Simulation summary

Task: estimate the HSE06 + spin-orbit coupling result for electrons in CaAl2Te4 (space group P4/nbm).
Answer: highest power factor over relaxation time (with a coefficient of at least 100 microvolt per K, 300 K) 2.7 ×10¹⁰ W/(m K² s)

Task: estimate the r2SCAN result for FeNiRh2 (space group No. 123).
Answer: net magnetic moment 1.35 μB per atom

Task: estimate the PBEsol result for NiPbH6 (space group R-3m) (+1.2% biaxial strain in the (10-10) plane).
Answer: energy relative to the unstrained cell 0.599 meV/atom and mean in-plane stress, positive in tension 1.028 GPa

Q: What does r2SCAN+rVV10 give for La3AsTe6 (space group No. 36)?
A: The nearest neighbours (As–Te) is 2.66 Å and the nearest neighbours (La–Te) is 3.17 Å.

Task: estimate the r2SCAN result for LaRh2P (space group No. 65).
Answer: formation energy -1.12 eV per atom

Task: estimate the HSE06 result for a (011)-oriented surface of Sc2TeSe2 (space group No. 71) (Se termination above Sc, from the bulk band edges).
Answer: surface electron affinity 4.39 eV

Task: estimate the HSE06 + spin-orbit coupling result for MgGaAlTe4 (space group No. 82).
Answer: undoped conductivity over relaxation time (900 K) 3.6e-05 ×10¹⁸ per Ω m s

Task: estimate the HSE06 result for ZnIn2S2Se2 (space group P1) (at 2 GPa).
Answer: volume 24.8 Å³ per atom

Q: What does r2SCAN give for platinum monoboride (space group No. 166)?
A: The formation energy is -0.20 eV per atom.

Task: estimate the r2SCAN result for Ce2(CN2)N2 (space group No. 164).
Answer: energy above hull 0.0 meV/atom, cohesive energy 6.20 eV/atom and density 5.47 g/cm³

Task: estimate the r2SCAN with HSE06 band edges result for a substitutional F impurity at the O site in P2Te2O9 (space group No. 9) (Wyckoff position 4a (0.07, 0.09, 0.17)) (remark: further charges may be stable).
Answer: transition level above valence band (+1/0) 3.77 eV, transition level below conduction band (+1/0) 1.30 eV, transition level above valence band (0/-1) 3.80 eV and transition level below conduction band (0/-1) 1.27 eV

Q: What does r2SCAN give for ScZr4P5 (space group No. 139)?
A: The shear modulus is 80.9 GPa, the Young's modulus is 202 GPa, the Poisson ratio is 0.25, the density is 5.06 g/cm³, the hydrostatic bulk modulus is 134 GPa and the universal anisotropy index is 1.1.

Q: What does r2SCAN+U give for burnsite (KCu7CdO2(SeO3)2Cl9)?
A: The Curie Weiss temperature is -28 K.

Task: estimate the HISS result for FePt2Hg (space group P4/mmm).
Answer: volume 15.8 Å³ per atom

Task: estimate the r2SCAN + spin-orbit coupling result for holes in BaAgAuSiTe4 (space group No. 5) (remark: The undoped crystal's own electrons and holes change the coefficient by 10 μV/K or more up to 10¹⁸ per cm³ at 300 K, up to 10¹⁹ at 600 K and up to 10¹⁹ at 900 K, and the second set's often at heavier doping and lower temperature too. Those values hang on the gap, and on giving electrons and holes the same relaxation time. r2SCAN usually makes a gap too narrow. HSE06 gives these bands a gap of 0.44 eV).
Answer: Seebeck coefficient at 900 K (doping 1e+18 per cm³) 30 μV/K, Seebeck coefficient at 900 K (doping 1e+19 per cm³) 106 μV/K and Seebeck coefficient at 900 K (doping 1e+20 per cm³) 161 μV/K

Task: estimate the HSE06 result for SnPtS2Te2 (space group Imm2) (+2% uniaxial strain along [010], other dimensions held) (remark: doubtful).
Answer: calculated smallest direct gap 0.285 eV

Q: What does r2SCAN+U give for BaTbMn2O5 (space group No. 129)?
A: The states at the Fermi level per eV per atom of its element (Ba 5d) is 0.001, the states at the Fermi level per eV per atom of its element (Tb 5d) is 0.006, the states at the Fermi level per eV per atom of its element (Mn 3d) is 0.16 and the states at the Fermi level per eV per atom of its element (O 2p) is 0.045.

Q: What does r2SCAN+U give for RbMnP3O9 (space group No. 62)?
A: The quadrupole coupling size (Mn) is 5.52 MHz and the highest NQR line (Mn) is 1.53 MHz.

Q: What does PET-OMAD-S (machine-learned potential) give for In4AlP4As (space group Imm2)?
A: The lowest optical phonon at the zone centre (negative if imaginary) is 48.83 cm⁻¹.

Q: What does HSE06 + spin-orbit coupling give for the InP–In0.625Ga0.375As0.9375P0.0625 heterointerface grown on InP(110)?
A: The electron barrier from the first layer into the second is -0.317 eV, the hole barrier from the first layer into the second is -0.461 eV, the calculated first layer's gap is 1.384 eV and the calculated second layer's gap is 0.606 eV.

Q: What does r2SCAN give for Ba2TmReO6 (space group Fm-3m) (remark: 4f levels left out)?
A: The net moment without 4f moments is 2 μB per formula unit, the magnetisation without 4f moments is 0.16 T and the spin polarisation at Fermi level percent without 4f moments is 100.

Q: What does PBEsol give for the (110) surface of SrCa3Zn2 (space group P4mm) (7.9 Å film)?
A: The surface energy is 0.59 J/m².

Q: What does PBEsol give for Ca3W2N6 (space group No. 139)?
A: The volume is 13.4 Å³ per atom.

Q: What does r2SCAN + spin-orbit coupling give for BaPd(SeO3)2 (space group No. 15)?
A: The valence spin splitting is 0.00 meV, the valence spin splitting coefficient α is 0.00 eV Å, the conduction spin splitting is 0.00 meV and the conduction spin splitting coefficient α is 0.00 eV Å.

Task: estimate the r2SCAN+rVV10 result for a substitutional vanadium impurity at the Cr site in Cr2InS4 (space group No. 141) (site fraction 1/8).
Answer: density of states within about 0.4 eV of the Fermi level 0.322 states/eV per atom, spin polarisation near the Fermi level 72.91 %, net spin moment of the cell 26.11 μB and largest spin moment on one atom 3.217 μB

Task: estimate the HSE06 result for a S self-interstitial in hafnium disulfide (space group No. 166).
Answer: transition level above valence band (+2/0) 0.53 eV and transition level below conduction band (+2/0) 1.29 eV

Task: estimate the r2SCAN+rVV10 result for K3SbSeS3 (space group No. 161) (at 300 kelvin).
Answer: frequency below which heat is carried (50%) 40 cm-1 and frequency below which heat is carried (90%) 143 cm-1

Task: estimate the r2SCAN result for MgNiSb (space group No. 62).
Answer: field gradient Vzz (Mg) 1.05 ×10²¹ V/m², field gradient's asymmetry (Mg) 0.60, quadrupole coupling size (Mg) 5.07 MHz, highest NQR line (Mg) 1.43 MHz, field gradient Vzz (Ni) 1.64 ×10²¹ V/m² and field gradient's asymmetry (Ni) 0.55

Q: What does r2SCAN give for Y2Ni3Cu (space group No. 194)?
A: The permittivity at 633 nm (ε1) is -8.3 and the permittivity at 633 nm (ε2) is 27.

Task: estimate the r2SCAN result for a (112)-oriented surface of LiPb3 (space group No. 139).
Answer: surface energy 0.32 J/m²

Q: What does r2SCAN give for SrCu2GaSi (space group No. 44)?
A: The reflectance (450 nm) is 53 %, the reflectance (550 nm) is 54 %, the reflectance (633 nm) is 50 % and the reflectance (650 nm) is 51 %.

Q: What does r2SCAN give for the neutral Bi vacancy in zircon-type bismuth vanadate (Bi-rich conditions)?
A: The unrelaxed formation energy is 9.97 eV and the change of net moment is 1 μB.